Calculations on GeP$_2$Se$_6$ in R3, rhombohedral with HSE yield a calculated energy band gap of 1.04 eV.
Calculations on cubic BaSnO$_3$ in Pm$\bar{3}$m, cubic with r2SCAN0 yield a calculated energy band gap of 4.06 eV. In the lab, it shows a band gap of 3.0 eV (perovskite, approximate).
Calculations on Mg$_5$S$_2$Te$_3$ in I$\bar{4}$m2, tetragonal ([110]–[001] shear strain: +1.8%) with HSE yield a calculated energy band gap of 3.11 eV.
With r²SCAN, we obtain for MgIr2Ga3 in Cmmm a calculated energy band gap of 0.00 eV.
With HSE, we obtain for NaGdSe$_2$ in R$\bar{3}$m, rhombohedral (ε$_{biax}$ = -1.6% in the (0001) plane) a calculated energy band gap of 2.23 eV.
Calculations on C13H13FO4S in P-1 with HSE yield a calculated energy band gap of 4.45 eV.
Calculations on InSiAs in Imm2 with r2SCAN+rVV10 yield a calculated energy band gap of 0.82 eV.
Calculations on CsCuC2 in P4/mmm with LDA yield a calculated energy band gap of 1.63 eV.
Calculations on Pb$_2$YNbO$_6$ in C2/m, monoclinic with HSE yield a calculated energy band gap of 3.11 eV.
Calculations on BaP$_2$TeO$_8$ in R32, rhombohedral with r²SCAN yield a calculated energy band gap of 3.55 eV.
Calculations on Sc$_6$GeS$_4$ in Cmcm, orthorhombic with r²SCAN yield a calculated energy band gap of 0.00 eV.
Calculations on AgPdO$_2$ in Pmmm, orthorhombic (in the AgCuO$_2$ lattice) with OFR2 yield a calculated energy band gap of 0.00 eV.